At the DFT (PBEsol) level, orthorhombic calcium oxide (space group Cmcm) shows a unit-cell volume of 234.4 Å³, a number of formula units Z of 8 and a volume per atom of 14.65 Å³.